First-principles data

Compound  Space group  Method  Remark  Result
CsRb$_2$BiF$_6$  #146  N12  -  unit cell volume (hexagonal axes) 712.8 Å³; number of atoms in the cell 30
CsK2I3  P-3m1  vdW-DF  -  cell volume V 305.6 Å³; number of atoms in the cell 6
VPtTe$_4$  #10  PBEsol  -  unit cell volume (Z = 1) 149.4 Å³
NaCl-type neptunium monophosphide  -  PET-OMat-S (machine-learned potential)  -  unit cell volume (8 atoms) 175.8 Å³; volume per atom 21.98 Å³
Rb2VI5Br  I4mm  r2SCAN  -  conventional cell volume (18 atoms) 712.9 Å³; volume per atom 39.61 Å³
Al6C3N2  R-3m  MACE-MPA-0 (machine-learned potential)  -  unit-cell volume (hexagonal axes) 380.5 Å³; number of formula units Z 3
calcium metaniobate  #60  r2SCAN+rVV10  -  volume of the conventional unit cell (Z = 4) 446.0 Å³
Ge$_2$Au$_2$Te$_5$  #164  rVV10  -  unit-cell volume (9 atoms) 244.5 Å³
Fe3Zn  I4/mmm  r2SCAN  doubtful: it relaxed to a cell whose proportions differ from the given one's by over 8%  unit cell volume (Z = 2) 97.49 Å³
CaSi6  Cmcm  LDA  -  unit cell volume 501.4 Å³; number of atoms in the cell 28; volume per atom 17.91 Å³
ScBe$_3$P$_3$  #194  r2SCAN  -  unit cell volume 208.9 Å³; number of formula units Z 2; volume per atom 14.92 Å³
lithium iodide  #225  LDA  -  volume of the conventional unit cell 195.5 Å³; number of atoms in the cell 8
LaY4Mg  P4/mmm  r2SCAN  -  unit-cell volume 194.3 Å³; number of formula units Z 1
germanium disulfide  #122  PET-OMat-S (machine-learned potential)  -  volume of the unit cell (12 atoms) 306.9 Å³; volume per atom 25.57 Å³
Tl$_2$MgO$_4$  #91  r2SCAN  -  volume of the conventional unit cell 382.2 Å³; number of atoms in the cell 28; volume per atom 13.65 Å³
HgZn$_2$O$_3$  #8  SevenNet-l3i5 (machine-learned potential)  -  unit cell volume 340.3 Å³; number of formula units Z 4
In$_3$GaP$_3$As  #25  PET-OMAD-S (machine-learned potential)  -  unit-cell volume 196.9 Å³; number of formula units Z 1
lutetium niobate  #216  HSE06  -  cell volume (24 atoms) 738.3 Å³
BaCaZr$_2$O$_6$  #44  rigid-ion Morse (force field)  -  unit cell volume 280.7 Å³; number of formula units Z 2
GaAlNAs  #156  PBEsol  -  conventional cell volume (4 atoms) 64.23 Å³
Mn$_2$SO$_6$  #136  PBE+U  -  unit-cell volume 179.8 Å³; number of atoms in the cell 18
Hf$_4$NiB  #12  r2SCAN  -  cell volume 824.6 Å³; number of formula units Z 8
Y$_2$Rh$_3$CuGa$_4$  #115  r2SCAN  -  cell volume V 174.6 Å³; number of formula units Z 1
LiScMg$_2$B$_8$  #191  r2SCAN  -  cell volume (Z = 1) 114.4 Å³